First-principles data

* AgBiTi2O6 [R3, No. 146]: HSE06 with spin-orbit coupling Rashba contribution to the spin texture at the valence band edge (HSE06) 79 %